Computed values

Calculations on ordered W0.5Mo0.5Pd2 in No. 123 with PBEsol+DMFT yield an electronic specific heat coefficient of 5.619 mJ/(mol K²).
With PBEsol+DMFT, we obtain for Ta2MoWS8 in Pmm2 an electronic specific heat coefficient of 10.94 mJ/(mol K²).
With PBEsol+DMFT, we obtain for Hf2Ti4NiSb in No. 6 ((100)-plane biaxial strain: +1.6%) an electronic specific heat coefficient of 18.112 mJ/(mol K²).
Calculations on Mo2VSe4Te2 in P3m1 with PBEsol+DMFT yield an electronic specific heat coefficient of 28.269 mJ/(mol K²).
Calculations on Ti2I5Br in Amm2 (+3% biaxial strain in the (001) plane) with PBEsol+DMFT yield an electronic specific heat coefficient of 53.528 mJ/(mol K²).
With PBEsol+DMFT, we obtain for Ti2FeCoSb2 (11-20) in No. 160 (4.1-Å-thick slab) an electronic specific heat coefficient of 41.598 mJ/(mol K²).
With PBEsol+DMFT, we obtain for Li2NiBr5 in No. 8 ((010)-plane biaxial strain: -1.6%) an electronic specific heat coefficient of 5.208 mJ/(mol K²).
Calculations on L12 VIr3 with PBEsol+DMFT yield an electronic specific heat coefficient of 5.276 mJ/(mol K²).
With PBEsol+DMFT, we obtain for Ruddlesden–Popper Sr3Ru2O7 in No. 139 ([110], [001] shear strain component = +3.6%) an electronic specific heat coefficient of 59.63 mJ/(mol K²). As measured, unstrained Sr3Ru2O7 (Ccce) has a Sommerfeld coefficient of 220 mJ/(mol K²) (zero field, specific heat).
With PBEsol+DMFT, we obtain for Sc2CoGa in No. 123 an electronic specific heat coefficient of 12.448 mJ/(mol K²).
Calculations on VRu4Ge3 in No. 139 with PBEsol+DMFT yield an electronic specific heat coefficient of 21.352 mJ/(mol K²).
Calculations on WRu in Pm-3m with PBEsol+DMFT yield an electronic specific heat coefficient of 15.384 mJ/(mol K²).
Calculations on CoNi2Sn3 in No. 164 with PBEsol+DMFT yield an electronic specific heat coefficient of 7.740 mJ/(mol K²).
Calculations on a sheet of NiSe in No. 164 (2L) with PBEsol+DMFT yield an electronic specific heat coefficient of 5.444 mJ/(mol K²).
With PBEsol+DMFT, we obtain for CsCl-type ScRu an electronic specific heat coefficient of 4.150 mJ/(mol K²).
Calculations on YMn3Ni2 in No. 191 with PBEsol+DMFT (remark: not the ground state) yield an electronic specific heat coefficient of 77.04 mJ/(mol K²).